{"formula": "potassium dawsonite (KAl(CO3)(OH)2)", "xc": "r2SCAN meta-GGA", "electron Frohlich coupling": 3.08, "electron polaron binding [meV]": 195, "electron polaron mass [m_e]": 1.2, "hole Frohlich coupling": 8.42, "mean longitudinal polar phonon [meV]": 61}
{"formula": "Ba3O13V4", "sg": "C2/c", "xc": "r2SCAN meta-GGA", "electron Frohlich coupling": 18.3, "hole Frohlich coupling": 11.0, "mean longitudinal polar phonon [meV]": 38}
{"formula": "BeCd3Te4", "sg": "P-43m", "xc": "r2SCAN+rVV10 and r2SCAN", "electron Frohlich coupling": 0.337, "electron polaron binding [meV]": 7.7, "electron polaron mass [m_e]": 0.14, "hole Frohlich coupling": 0.879, "hole polaron binding [meV]": 20, "hole polaron mass [m_e]": 1.1}
{"formula": "La2O5Zn2", "sg": "Pnma", "xc": "r2SCAN meta-GGA", "electron Frohlich coupling": 1.97, "electron polaron binding [meV]": 117, "electron polaron mass [m_e]": 0.68, "mean longitudinal polar phonon [meV]": 58}
{"formula": "Ba3In2O6", "sg": "I4/mmm", "xc": "r2SCAN meta-GGA", "electron Frohlich coupling": 2.11, "electron polaron binding [meV]": 97, "electron polaron mass [m_e]": 0.57, "mean longitudinal polar phonon [meV]": 45}
{"formula": "Ga2SbP", "sg": "P-4m2", "xc": "r2SCAN+rVV10 and r2SCAN", "electron Frohlich coupling": 0.057, "electron polaron binding [meV]": 2.2, "electron polaron mass [m_e]": 0.084, "hole Frohlich coupling": 0.100, "hole polaron binding [meV]": 3.8, "hole polaron mass [m_e]": 0.24}
{"formula": "LiHoP4O12", "sg": "C2/c", "xc": "r2SCAN meta-GGA", "electron Frohlich coupling": 2.45, "electron polaron binding [meV]": 173, "electron polaron mass [m_e]": 0.86, "hole Frohlich coupling": 12.2, "mean longitudinal polar phonon [meV]": 68}
{"formula": "O4SbY", "sg": "P-1", "xc": "r2SCAN meta-GGA", "electron Frohlich coupling": 1.91, "electron polaron binding [meV]": 131, "electron polaron mass [m_e]": 0.78, "mean longitudinal polar phonon [meV]": 67}
{"formula": "Al2Te5", "sg": "C2/m", "xc": "r2SCAN+rVV10 and r2SCAN", "electron Frohlich coupling": 0.978, "electron polaron binding [meV]": 17, "electron polaron mass [m_e]": 0.54, "mean longitudinal polar phonon [meV]": 17}
{"formula": "NaTmGeO4", "sg": "Pnma", "xc": "r2SCAN meta-GGA", "electron Frohlich coupling": 2.01, "electron polaron binding [meV]": 131, "electron polaron mass [m_e]": 0.63, "hole Frohlich coupling": 6.24, "mean longitudinal polar phonon [meV]": 64}
{"formula": "minyulite (KAl2(PO4)2(OH)·4H2O)", "xc": "r2SCAN+rVV10 and r2SCAN", "electron Frohlich coupling": 2.54, "electron polaron binding [meV]": 205, "electron polaron mass [m_e]": 0.90, "mean longitudinal polar phonon [meV]": 78}
{"formula": "CdCl2OPb", "sg": "P21/c", "xc": "r2SCAN meta-GGA", "electron Frohlich coupling": 3.55, "electron polaron binding [meV]": 104, "electron polaron mass [m_e]": 1.8, "hole Frohlich coupling": 7.43, "mean longitudinal polar phonon [meV]": 28}
{"formula": "Mg4TeSe3", "sg": "R3m", "xc": "r2SCAN+rVV10 and r2SCAN", "electron Frohlich coupling": 0.664, "electron polaron binding [meV]": 27, "electron polaron mass [m_e]": 0.24}
{"formula": "ordered SnSe0.5S0.5", "sg": "Pmc21", "xc": "r2SCAN+rVV10 and r2SCAN", "electron Frohlich coupling": 0.476, "electron polaron binding [meV]": 12, "electron polaron mass [m_e]": 0.27, "hole Frohlich coupling": 0.663, "hole polaron binding [meV]": 17, "hole polaron mass [m_e]": 0.55}
{"formula": "Ag3TiF7", "sg": "R3m", "xc": "r2SCAN meta-GGA", "electron Frohlich coupling": 2.86, "electron polaron binding [meV]": 123, "electron polaron mass [m_e]": 1.3, "mean longitudinal polar phonon [meV]": 42}
{"formula": "MgN5O2P3Sr", "sg": "P21/c", "xc": "r2SCAN meta-GGA", "electron Frohlich coupling": 2.31, "electron polaron binding [meV]": 157, "electron polaron mass [m_e]": 1.1, "hole Frohlich coupling": 5.17, "hole polaron binding [meV]": 368, "mean longitudinal polar phonon [meV]": 66}
{"formula": "BrDyS", "sg": "Pmmn", "xc": "r2SCAN+rVV10 and r2SCAN", "electron Frohlich coupling": 2.40, "electron polaron binding [meV]": 71, "electron polaron mass [m_e]": 1.1, "hole Frohlich coupling": 2.26, "hole polaron binding [meV]": 67, "hole polaron mass [m_e]": 0.96}
{"formula": "BF4Li", "sg": "P3121", "xc": "r2SCAN meta-GGA", "electron Frohlich coupling": 4.95, "electron polaron binding [meV]": 283, "electron polaron mass [m_e]": 2.7, "hole Frohlich coupling": 31.3, "mean longitudinal polar phonon [meV]": 53}
{"formula": "MoSTe", "sg": "R3m", "xc": "r2SCAN+rVV10 and r2SCAN", "electron Frohlich coupling": 0.077, "electron polaron binding [meV]": 1.9, "electron polaron mass [m_e]": 0.64, "hole Frohlich coupling": 0.095, "hole polaron binding [meV]": 2.4, "hole polaron mass [m_e]": 0.95}
{"formula": "Li3Sr2NbN4", "sg": "Pnnm", "xc": "r2SCAN meta-GGA", "electron Frohlich coupling": 2.11, "electron polaron binding [meV]": 106}
{"formula": "Cs4H10Mg3", "sg": "Cmce", "xc": "r2SCAN meta-GGA", "electron Frohlich coupling": 1.99, "electron polaron binding [meV]": 170, "electron polaron mass [m_e]": 0.87, "hole Frohlich coupling": 4.23, "hole polaron binding [meV]": 380}
{"formula": "LiAlSi4O10", "sg": "P2/c", "xc": "r2SCAN meta-GGA", "electron Frohlich coupling": 1.85, "electron polaron binding [meV]": 188, "electron polaron mass [m_e]": 0.76, "hole Frohlich coupling": 7.17, "mean longitudinal polar phonon [meV]": 99}
{"formula": "ordered Hg0.5Cd0.5S", "sg": "Pna21", "xc": "r2SCAN+rVV10 and r2SCAN", "electron Frohlich coupling": 0.463, "electron polaron binding [meV]": 13, "electron polaron mass [m_e]": 0.094, "hole Frohlich coupling": 1.30, "hole polaron binding [meV]": 36, "mean longitudinal polar phonon [meV]": 27}
{"formula": "AgSbSO2F6", "sg": "P21/c", "xc": "r2SCAN meta-GGA", "electron Frohlich coupling": 27.4, "mean longitudinal polar phonon [meV]": 27}